DFT results

Cu$_2$MgCa$_5$ (Immm) by DFT-r2SCAN → bare plasma frequency ω$_{pl}$ 3.14 eV, RMS Fermi velocity 4.18 ×10⁵ m/s, electrical resistivity times electron MFP 22.4 ×10⁻¹⁶ Ω m², min. plasma freq. 2.83 eV, highest plasma frequency ω$_p$ in any direction 3.43 eV, product of resistivity and electron mean free path along the most favourable axis 19.6 ×10⁻¹⁶ Ω m²
Al$_2$CoMn (I4/mmm) by DFT-r2SCAN → bare plasma frequency ω$_{pl}$ 3.07 eV, RMS Fermi velocity 3.37 ×10⁵ m/s, electrical resistivity times electron MFP 19.1 ×10⁻¹⁶ Ω m², min. plasma freq. 2.47 eV, highest plasma frequency ω$_p$ in any direction 3.33 eV, product of resistivity and electron mean free path along the most favourable axis 16.8 ×10⁻¹⁶ Ω m²
ZnRuNiTa (F-43m) by DFT-r2SCAN → bare plasma frequency ω$_{pl}$ 4.30 eV, RMS Fermi velocity 3.83 ×10⁵ m/s, electrical resistivity times electron MFP 10.8 ×10⁻¹⁶ Ω m², transport spin polarization P$_t$ 19 %
Al$_9$Co$_2$Y (P6/mmm) by DFT-r2SCAN → bare plasma frequency ω$_{pl}$ 2.90 eV, RMS Fermi velocity 3.94 ×10⁵ m/s, electrical resistivity times electron MFP 25.5 ×10⁻¹⁶ Ω m², min. plasma freq. 2.73 eV, highest plasma frequency ω$_p$ in any direction 2.99 eV, product of resistivity and electron mean free path along the most favourable axis 24.1 ×10⁻¹⁶ Ω m²